Calculated properties

r2SCAN meta-GGA predicts that La$_{3}$Au$_{2}$In$_{9}$ (Immm, No. 71) has an energy above the ground-state hull of 35 meV per atom, an energy of cohesion of 3.45 eV/atom, an electronic DOS g(E$_{F}$) of 0.34 per eV per atom, a bare Sommerfeld coefficient of 11.2 mJ/(mol K²), a density of 8.54 g cm⁻³ and a SOC-corrected formation energy of -0.585 eV/atom.

r2SCAN meta-GGA gives Ta$_{2}$CoAu (P4mm, No. 99) an energy above the ground-state hull of 106 meV per atom, an energy of cohesion of 6.09 eV/atom, an electronic DOS g(E$_{F}$) of 0.38 per eV per atom, a bare Sommerfeld coefficient of 3.60 mJ/(mol K²), a density of 16.12 g cm⁻³ and a SOC-corrected formation energy of -0.096 eV/atom.

r2SCAN meta-GGA predicts that Fe$_{2}$MnSb (Fm$\bar{3}$m, No. 225) has an energy above the ground-state hull of 282 meV per atom, an energy of cohesion of 3.61 eV/atom, an electronic DOS g(E$_{F}$) of 0.67 per eV per atom, a bare Sommerfeld coefficient of 6.32 mJ/(mol K²), a density of 8.59 g cm⁻³ and a SOC-corrected formation energy of 0.168 eV/atom.

r2SCAN meta-GGA gives Pd$_{3}$Au$_{8}$ (C2/m, No. 12) an energy above the ground-state hull of 0.0 meV per atom, an energy of cohesion of 3.71 eV/atom, an electronic DOS g(E$_{F}$) of 0.26 per eV per atom, a bare Sommerfeld coefficient of 6.8 mJ/(mol K²), a density of 17.08 g cm⁻³ and a SOC-corrected formation energy of -0.106 eV/atom.

r2SCAN meta-GGA gives Y$_{2}$RuInC (P4/mmm, No. 123) an energy above the ground-state hull of 0.0 meV per atom, an energy of cohesion of 5.44 eV/atom, an electronic DOS g(E$_{F}$) of 0.54 per eV per atom, a bare Sommerfeld coefficient of 6.35 mJ/(mol K²) and a density of 6.80 g cm⁻³.

r2SCAN+rVV10 predicts that Cs2HgP2S6 (R-3m) has an energy above the ground-state hull of 94 meV per atom, an energy of cohesion of 3.21 eV/atom, an electronic DOS g(E$_{F}$) of 0.10 per eV per atom, a bare Sommerfeld coefficient of 2.6 mJ/(mol K²), a density of 4.12 g cm⁻³ and a SOC-corrected formation energy of -0.677 eV/atom.

r2SCAN meta-GGA predicts that Ba$_{5}$SrIn$_{3}$ (P6$_{3}$/mcm, No. 193) has an energy above the ground-state hull of 39 meV per atom, an energy of cohesion of 2.53 eV/atom, an electronic DOS g(E$_{F}$) of 1.12 per eV per atom, a bare Sommerfeld coefficient of 23.85 mJ/(mol K²) and a density of 4.86 g cm⁻³.

r2SCAN meta-GGA gives BaYMg6 (P-6m2) an energy above the ground-state hull of 108 meV per atom, an energy of cohesion of 2.04 eV/atom, an electronic DOS g(E$_{F}$) of 0.85 per eV per atom, a bare Sommerfeld coefficient of 15.92 mJ/(mol K²) and a density of 2.73 g cm⁻³.